Simulation summary

LiCrBO3(OH) (Cc); r²SCAN+U; computed minimum direct band gap 3.37 eV
C2H8N8O6 (P-1); HSE; computed minimum direct band gap 2.63 eV; computed band-gap energy (incl. SOC) 2.63 eV
Ag2MgSiTe4 (I-4); HSE; computed minimum direct band gap 1.75 eV
HfW3Cl10 (Pnnm); HSE; computed minimum direct band gap 3.86 eV
vanadium oxydifluoride (P21/c); HSE; computed minimum direct band gap 3.69 eV
CsSmS2 (R-3m); GW (G0W0 from r²SCAN) (remark: 4f levels left out); computed minimum direct band gap 4.28 eV; quasiparticle renormalization factor Z at the VBM 0.77; quasiparticle residue at the bottom of the conduction band 0.82
pyrochroite Mn(OH)2 (P-3m1); r²SCAN+U+rVV10; computed minimum direct band gap 2.48 eV
RbLiSm2S4 (Cmcm); HSE (remark: 4f levels left out); computed minimum direct band gap 2.72 eV
Cr(BF4)F (C2/c); HSE; computed minimum direct band gap 4.26 eV
Ba2AlO3F (P4/nmm); HSE; computed minimum direct band gap 5.04 eV; computed band-gap energy (incl. SOC) 4.46 eV
europium oxysulfate (C2/c); HSE06+D3; computed minimum direct band gap 3.10 eV
Sr3Sc4O9 (R3); HSE; computed minimum direct band gap 5.11 eV
BaV13O18 (P1); HSE; computed minimum direct band gap 1.31 eV
Sr3AlP3 (Pnma); HSE; computed minimum direct band gap 1.39 eV; computed band-gap energy (incl. SOC) 1.38 eV
CoGaCr4S8 (F-43m); HSE; computed minimum direct band gap 0.80 eV
C20H14S2 (P-1); HSE; computed minimum direct band gap 3.05 eV; computed band-gap energy (incl. SOC) 3.04 eV
CaHfN2 (R-3m); HSE; computed minimum direct band gap 2.33 eV; computed band-gap energy (incl. SOC) 1.40 eV
β-gallium(III) selenide (Cc), structure relaxed at the r²SCAN level; G0W0 from r²SCAN; computed minimum direct band gap 2.49 eV; vs expt.: band gap 1.98 eV (β, 300 K, electrical)
KTl(SeH)2 (I4/m); HSE; computed minimum direct band gap 2.44 eV; computed band-gap energy (incl. SOC) 2.20 eV; computed minimum direct band gap with spin-orbit coupling 2.20 eV
rock-salt lead telluride; GW (G0W0 from r²SCAN); computed minimum direct band gap 1.24 eV; quasiparticle renormalization factor Z at the VBM 0.77; quasiparticle residue at the bottom of the conduction band 0.79; computed band-gap energy (incl. SOC) 0.30 eV; computed minimum direct band gap with spin-orbit coupling 0.30 eV; vs expt.: smallest direct gap 0.32 eV (rocksalt, 300 K, direct), band gap 0.31 eV (rock salt, 300 K)
K3Ac3NpS8 (R-3m); HSE; computed minimum direct band gap 3.04 eV
Na5MnI8 (Cmmm); r²SCAN+U+rVV10; computed minimum direct band gap 0.13 eV; computed band-gap energy (incl. SOC) 0.00 eV
Cs3LaDy2Se6 (C2/m); HSE (remark: 4f levels left out); computed minimum direct band gap 3.05 eV
Fr2TlAsCl6 (Fm-3m); r²SCAN+rVV10; computed minimum direct band gap 1.53 eV; computed band-gap energy (incl. SOC) 1.04 eV; computed minimum direct band gap with spin-orbit coupling 1.04 eV
NaGaOS (Pmc21); r²SCAN; computed minimum direct band gap 3.47 eV
Cs2AgAlF6 (Fm-3m); HSE; computed minimum direct band gap 5.68 eV; computed band-gap energy (incl. SOC) 5.60 eV; density ρ 5.04 g/cm^3; energy above the convex hull of competing phases -18 meV per atom
Cm5O4(SeO3)2Br3 (C2/m); r²SCAN; computed minimum direct band gap 3.10 eV
Tl3Sc(BO3)2 (P-3m1); HSE; computed minimum direct band gap 3.45 eV; computed band-gap energy (incl. SOC) 3.18 eV; computed minimum direct band gap with spin-orbit coupling 3.29 eV
K2CaMgF6 (P4/mmm); r²SCAN; computed minimum direct band gap 7.62 eV
TlCaHgBr5 (C2/c); r²SCAN+rVV10; computed minimum direct band gap 2.87 eV; computed band-gap energy (incl. SOC) 2.83 eV
AuTaF6 (R-3); HSE; computed minimum direct band gap 3.96 eV; computed band-gap energy (incl. SOC) 3.28 eV; computed minimum direct band gap with spin-orbit coupling 3.49 eV
SrBe3O4 (P-62c); GW (G0W0 from r²SCAN); computed minimum direct band gap 6.77 eV; quasiparticle renormalization factor Z at the VBM 0.80; quasiparticle residue at the bottom of the conduction band 0.87; computed band-gap energy (incl. SOC) 6.76 eV; computed minimum direct band gap with spin-orbit coupling 6.76 eV